DFT results

Within PET-MAD-S 1.6 (machine-learned potential), Pb<sub>6</sub>S<sub>3</sub>SeTe<sub>2</sub> [C2/m] is found to have a volume of the unit cell of 717.7 Å³, a number of formula units Z of 2 and a volume per atom of 29.90 Å³.
Within DFT-HSE06, PdAu2In4 [R-3m] is found to have a volume of the unit cell (hexagonal axes) of 471.6 Å³ and a number of atoms in the cell of 21.